Formula & Symmetry & Case & Method & Remark & Result \\
\hline
Ga2GeSe & I-42d & p-type carriers & HSE06 with spin–orbit coupling & - & Seebeck coefficient at 300 K (doping 1e+18 per cm³) 503 μV/K; Seebeck coefficient at 300 K (doping 1e+19 per cm³) 310 μV/K; Seebeck coefficient at 300 K (doping 1e+20 per cm³) 154 μV/K; Seebeck coefficient at 300 K (doping 1e+21 per cm³) 55 μV/K \\
GeInO3 & P-31m & electrons in the conduction band & HSE06 with spin–orbit coupling & - & Seebeck coefficient at 300 K (doping 1e+18 per cm³) -323 μV/K; Seebeck coefficient at 300 K (doping 1e+19 per cm³) -144 μV/K; Seebeck coefficient at 300 K (doping 1e+20 per cm³) -38 μV/K \\
pyrite-type silicon diarsenide & - & p-type carriers & r²SCAN with spin–orbit coupling & The undoped crystal's own electrons and holes change the coefficient by 10 μV/K or more up to 10²¹ per cm³ at 300 K, up to 10²¹ at 600 K and up to 10²¹ at 900 K, and the second set's often at heavier doping and lower temperature too. Those values hang on the overlap, and on giving electrons and holes the same relaxation time. r2SCAN can close a real gap. HSE06 gives these bands no gap & Seebeck coefficient at 300 K (doping 1e+18 per cm³) 6 μV/K; Seebeck coefficient at 300 K (doping 1e+19 per cm³) 6 μV/K; Seebeck coefficient at 300 K (doping 1e+20 per cm³) 5 μV/K; Seebeck coefficient at 300 K (doping 1e+21 per cm³) 3 μV/K \\
ordered ZnSe0.25S0.75 & P-43m & p-type carriers & r²SCAN with spin–orbit coupling & - & Seebeck coefficient at 300 K (doping 1e+18 per cm³) 536 μV/K; Seebeck coefficient at 300 K (doping 1e+19 per cm³) 341 μV/K; Seebeck coefficient at 300 K (doping 1e+20 per cm³) 168 μV/K; Seebeck coefficient at 300 K (doping 1e+21 per cm³) 66 μV/K \\
Li2Nb4O11 (lithium niobium oxide) & C2/c & p-type carriers & HSE06 with spin–orbit coupling & - & Seebeck coefficient at 300 K (doping 1e+18 per cm³) 626 μV/K; Seebeck coefficient at 300 K (doping 1e+19 per cm³) 429 μV/K; Seebeck coefficient at 300 K (doping 1e+20 per cm³) 248 μV/K; Seebeck coefficient at 300 K (doping 1e+21 per cm³) 121 μV/K \\
YScF6 (yttrium scandium fluoride) & Fm-3m & p-type carriers & r²SCAN with spin–orbit coupling & - & Seebeck coefficient at 300 K (doping 1e+18 per cm³) 828 μV/K; Seebeck coefficient at 300 K (doping 1e+19 per cm³) 630 μV/K; Seebeck coefficient at 300 K (doping 1e+20 per cm³) 432 μV/K; Seebeck coefficient at 300 K (doping 1e+21 per cm³) 234 μV/K \\
ordered Sr0.5Ca1.5Si & Pmc21 & p-type carriers & HSE06 with spin–orbit coupling & - & Seebeck coefficient at 300 K (doping 1e+18 per cm³) 478 μV/K; Seebeck coefficient at 300 K (doping 1e+19 per cm³) 284 μV/K; Seebeck coefficient at 300 K (doping 1e+20 per cm³) 122 μV/K; Seebeck coefficient at 300 K (doping 1e+21 per cm³) 39 μV/K \\
PRhSb & P21/c & electrons in the conduction band & r²SCAN with spin–orbit coupling & The undoped crystal's own electrons and holes change the coefficient by 10 μV/K or more up to 10¹⁹ per cm³ at 600 K and up to 10²⁰ at 900 K, and the second set's often at heavier doping and lower temperature too. Those values, of which some even have their sign reversed, hang on the gap, and on giving electrons and holes the same relaxation time. r2SCAN usually makes a gap too narrow. HSE06 gives these bands a gap of 0.71 eV & Seebeck coefficient at 300 K (doping 1e+18 per cm³) -571 μV/K; Seebeck coefficient at 300 K (doping 1e+19 per cm³) -375 μV/K; Seebeck coefficient at 300 K (doping 1e+20 per cm³) -198 μV/K; Seebeck coefficient at 300 K (doping 1e+21 per cm³) -88 μV/K \\
P2Pd3S2Se6 & P-3m1 & electrons in the conduction band & r²SCAN with spin–orbit coupling & - & Seebeck coefficient at 300 K (doping 1e+18 per cm³) -476 μV/K; Seebeck coefficient at 300 K (doping 1e+19 per cm³) -282 μV/K; Seebeck coefficient at 300 K (doping 1e+20 per cm³) -120 μV/K; Seebeck coefficient at 300 K (doping 1e+21 per cm³) -59 μV/K \\
nitrate of potash-IV & - & electrons in the conduction band & HSE06 with spin–orbit coupling & The electrons are so heavy that they may hop rather than move in bands, which the calculation assumes & Seebeck coefficient at 300 K (doping 1e+18 per cm³) -748 μV/K; Seebeck coefficient at 300 K (doping 1e+19 per cm³) -550 μV/K; Seebeck coefficient at 300 K (doping 1e+20 per cm³) -352 μV/K; Seebeck coefficient at 300 K (doping 1e+21 per cm³) -158 μV/K \\
Ge3O8Sr2 & C2/m & p-type carriers & HSE06 with spin–orbit coupling & - & Seebeck coefficient at 300 K (doping 1e+18 per cm³) 762 μV/K; Seebeck coefficient at 300 K (doping 1e+19 per cm³) 564 μV/K; Seebeck coefficient at 300 K (doping 1e+20 per cm³) 365 μV/K; Seebeck coefficient at 300 K (doping 1e+21 per cm³) 166 μV/K \\
Cu2ZrSeS2 & C2/m & holes & r²SCAN with spin–orbit coupling & The undoped crystal's own electrons and holes change the coefficient by 10 μV/K or more up to 10¹⁸ per cm³ at 600 K and up to 10¹⁹ at 900 K, and the second set's often at heavier doping and lower temperature too. Those values hang on the gap, and on giving electrons and holes the same relaxation time. r2SCAN usually makes a gap too narrow. HSE06 gives these bands a gap of 1.23 eV & Seebeck coefficient at 300 K (doping 1e+18 per cm³) 460 μV/K; Seebeck coefficient at 300 K (doping 1e+19 per cm³) 267 μV/K; Seebeck coefficient at 300 K (doping 1e+20 per cm³) 115 μV/K; Seebeck coefficient at 300 K (doping 1e+21 per cm³) 60 μV/K \\
HfGe2F8 & C2/m & electrons & HSE06 with spin–orbit coupling & - & Seebeck coefficient at 300 K (doping 1e+18 per cm³) -642 μV/K; Seebeck coefficient at 300 K (doping 1e+19 per cm³) -444 μV/K; Seebeck coefficient at 300 K (doping 1e+20 per cm³) -249 μV/K; Seebeck coefficient at 300 K (doping 1e+21 per cm³) -72 μV/K \\
Li2SrTa2O7 (lithium strontium tantalum oxide) & I4/mmm & p-type carriers & r²SCAN with spin–orbit coupling & - & Seebeck coefficient at 300 K (doping 1e+18 per cm³) 656 μV/K; Seebeck coefficient at 300 K (doping 1e+19 per cm³) 459 μV/K; Seebeck coefficient at 300 K (doping 1e+20 per cm³) 271 μV/K; Seebeck coefficient at 300 K (doping 1e+21 per cm³) 137 μV/K \\
TlCu2TaS4 (thallium copper tantalum sulfide) & Ama2 & electrons in the conduction band & HSE06 with spin–orbit coupling & - & Seebeck coefficient at 300 K (doping 1e+18 per cm³) -573 μV/K; Seebeck coefficient at 300 K (doping 1e+19 per cm³) -376 μV/K; Seebeck coefficient at 300 K (doping 1e+20 per cm³) -192 μV/K; Seebeck coefficient at 300 K (doping 1e+21 per cm³) -72 μV/K \\
ordered Sc0.25Al0.75N & Cm & p-type carriers & r²SCAN with spin–orbit coupling & - & Seebeck coefficient at 300 K (doping 1e+18 per cm³) 746 μV/K; Seebeck coefficient at 300 K (doping 1e+19 per cm³) 548 μV/K; Seebeck coefficient at 300 K (doping 1e+20 per cm³) 351 μV/K; Seebeck coefficient at 300 K (doping 1e+21 per cm³) 168 μV/K \\